Simulation summary

Compound; Space group; Case; Method; Resistivity ρ at 300 K [micro-ohm cm]
CaScNi2Al4; Amm2; constrained to the YScNi2Al4 lattice; PBEsol; 22.9
Zr2CSb; R-3m; -; PBEsol; 31.0
CuAu-I-type MnPd; -; -; PBEsol; 12.0
Zr4AgAl3; Pmmm; -; PBEsol; 33.6